DFT results

| Crystal | Method | Remark | Result |
|---|---|---|---|
| rhombohedral Sb2Te3(0001) covered by rhombohedral RbLaSe2(0001) | r2SCAN+rVV10 | - | interfacial work of separation 0.26 J/m²; shortest interatomic distance across the interface 3.83 Å; interface dipole -2.17 eV |
| F-43m GaN(110) on Fm-3m GeTe(100) | r2SCAN+rVV10 | - | interfacial work of separation 1.02 J/m²; shortest interatomic distance across the interface 1.97 Å; interface dipole 0.03 eV |
| monoclinic TaON(100) covered by tetragonal TiAl3(112) | r2SCAN+rVV10 | this method failed a lab check: work of separation | interfacial work of separation 2.08 J/m² |
| BLG | r2SCAN+rVV10 | this method failed a lab check: work of separation | work of adhesion 0.316 J/m² |
| delafossite CuCrO2(1-102) covered by cubic LiCl(100) | r2SCAN+rVV10 | - | interfacial work of separation 0.539 J/m²; shortest interatomic distance across the interface 1.93 Å; interface dipole -0.490 eV |
| Ru(0001)/diamond-type C(110) | r2SCAN+rVV10 | this method failed its lab check | interfacial work of separation 5.15 J/m²; work of adhesion Wad (at most 2γ_metal) 5.15 J/m²; contact angle θ 54 ° |
| Fm-3m Pd(100) on I4/mcm Fe2B(101) | r2SCAN+rVV10 | - | interfacial work of separation 4.08 J/m²; shortest interatomic distance across the interface 2.13 Å; contact potential 0.97 eV |
| cubic Laves phase YNi2(111) covered by α-Al(111) | r2SCAN+rVV10 | - | interfacial work of separation 3.34 J/m²; shortest interatomic distance across the interface 2.36 Å; contact potential 0.484 eV |
| cubic CoSi2(110) covered by orthorhombic Pd3S(001) | r2SCAN+rVV10 | - | interfacial work of separation 3.04 J/m²; shortest interatomic distance across the interface 2.34 Å |
| tetragonal Sr2ZnN2(001) covered by monoclinic CuAl(001) | r2SCAN+rVV10 | this method failed a lab check: work of separation | interfacial work of separation 1.52 J/m² |
| hexagonal BeO(10-10) covered by olivine-type Ca2GeO4(100) | r2SCAN+rVV10 | - | interfacial work of separation 0.824 J/m²; shortest interatomic distance across the interface 1.68 Å; interface dipole -1.85 eV |
| cubic CsPbBr3(100) covered by tetragonal PbF4(001) | r2SCAN+rVV10 | - | interfacial work of separation 0.576 J/m²; shortest interatomic distance across the interface 3.13 Å |
| Pnma PtSi(101) on Pm-3m LaAlO3(110) | r2SCAN+rVV10 | this method failed a lab check: work of separation | interfacial work of separation 1.32 J/m² |
| D88 Ti5Si3(0001) covered by hexagonal Nd(0001) | r2SCAN+rVV10 | - | interfacial work of separation 2.67 J/m²; shortest interatomic distance across the interface 2.86 Å; contact potential -1.07 eV |
| rhombohedral MgPdF6(01-12) covered by hexagonal AlB2(0001) | r2SCAN+rVV10 | this method failed a lab check: work of separation | interfacial work of separation 7.74 J/m² |
| tetragonal Bi2OS2(001) covered by hexagonal BeO(10-10) | r2SCAN+rVV10 | - | interfacial work of separation 0.40 J/m²; shortest interatomic distance across the interface 2.51 Å; interface dipole 0.09 eV |
| C2/c Ta2O5(100) on Cm ScAl3N4(010) [wurtzite (11-20)] | r2SCAN+rVV10 | - | interfacial work of separation 2.73 J/m²; shortest interatomic distance across the interface 1.86 Å; interface dipole 2.05 eV |
| F-43m TiPtGe(110) on Fm-3m PbSe(110) | r2SCAN+rVV10 | - | interfacial work of separation 1.92 J/m²; shortest interatomic distance across the interface 2.60 Å |
| orthorhombic Ba5Sb4(100) covered by cubic BaS(100), lattice match 2 | r2SCAN+rVV10 | - | interfacial work of separation 0.452 J/m²; shortest interatomic distance across the interface 3.26 Å; interface dipole -1.44 eV |
| rhombohedral Bi2Te3(0001) covered by rhombohedral Bi2Te2Se(0001) | r2SCAN+rVV10 | - | interfacial work of separation 0.307 J/m²; shortest interatomic distance across the interface 3.90 Å; interface dipole 0.0311 eV |
| tetragonal Ta2Si(101) covered by orthorhombic TiSi(110), lattice match 2 | r2SCAN+rVV10 | - | interfacial work of separation 3.68 J/m²; shortest interatomic distance across the interface 2.40 Å; contact potential 0.308 eV |
| Pnma GeS(001) on F-43m CdS(110) | r2SCAN+rVV10 | - | interfacial work of separation 0.29 J/m²; shortest interatomic distance across the interface 2.60 Å; interface dipole -0.08 eV |
| cubic Ge(111) covered by hexagonal K3Sb(0001) | r2SCAN+rVV10 | - | interfacial work of separation 0.804 J/m²; shortest interatomic distance across the interface 2.64 Å; interface dipole -2.65 eV |
| orthorhombic Cu3Sn(021) covered by rhombohedral Sb(0001) | r2SCAN+rVV10 | - | interfacial work of separation 0.76 J/m²; shortest interatomic distance across the interface 2.58 Å; contact potential -0.44 eV |